Q: What does r²SCAN give for the Pd₂Zn IMC?
A: The relative volume change upon formation from the pure elements is -2.96 %, the formation energy is -141.6 kJ/mol and the energy relative to competing phases is -25.2 kJ/mol.

Task: estimate the r²SCAN result for Ag₃Sn with iron occupying 9 out of 18 silver sites and aluminum occupying 2 out of 6 tin sites (remark: it fails the test of stability).
Answer: relative volume change upon formation from the pure elements -4.55 %, formation energy 0.0988 eV/atom and energy relative to competing phases 0.1529 eV/atom

Task: estimate the r²SCAN result for AuGa2 with Ni on 1 of 7 Au sites.
Answer: relative volume change upon formation from the pure elements -0.298 %, formation energy -0.241 eV/atom and energy relative to competing phases 0.0021 eV/atom

Task: estimate the r²SCAN result for the CoSn IMC.
Answer: relative volume change upon formation from the pure elements -13.1 %, formation energy -2.34 kJ/mol, energy relative to competing phases -1.94 kJ/mol, tensile modulus 207 GPa, B 144 GPa and elastic shear modulus 82 GPa

Q: What does r²SCAN give for Pt₃Sn in which antimony replaces 2 of 5 tin atoms?
A: The relative volume change upon formation from the pure elements is -12.4 %, the formation energy is -0.300 eV/atom and the energy relative to competing phases is 0.051 eV/atom.

Task: estimate the r²SCAN result for the Pd₂Al IMC.
Answer: relative volume change upon formation from the pure elements -5.98 %, formation energy -242.58 kJ/mol, energy relative to competing phases -15.63 kJ/mol, tensile modulus 155.900 GPa, B 174.0 GPa and elastic shear modulus 57.7 GPa

Task: estimate the r²SCAN result for Pd5In3 with Cu on 4 of 20 Pd sites.
Answer: relative volume change upon formation from the pure elements -12.15 %, formation energy -0.4818 eV/atom and energy relative to competing phases 0.0274 eV/atom

Task: estimate the r²SCAN result for Ni₃Sn with copper occupying 4 out of 18 nickel sites and antimony occupying 2 out of 6 tin sites.
Answer: relative volume change upon formation from the pure elements -16.00 %, formation energy -0.1035 eV/atom and energy relative to competing phases 0.0496 eV/atom